{"compound": "Mg30ZnCoO32", "space_group": "P4/mmm", "method": "r²SCAN+U", "volume of the unit cell (Z = 1) [Å³]": 596.5}
{"compound": "Ge(SO3)(SeO3)", "space_group": "P2_13", "method": "r²SCAN+rVV10", "volume of the unit cell [Å³]": 446.0, "number of formula units Z": 4}